{"formula": "SmRe4Si2", "sg": "P42/mnm", "xc": "r2SCAN", "electric field gradient V_zz at Re [×10²¹ V/m²]": 6.59, "Re-site field-gradient asymmetry parameter": 0.89, "magnitude of e²qQ/h at the Re site [MHz]": 309, "maximum rhenium nuclear quadrupole resonance (NQR) frequency [MHz]": 83.3, "electric field gradient V_zz at Si [×10²¹ V/m²]": 1.94, "Si-site field-gradient asymmetry parameter": 0.57}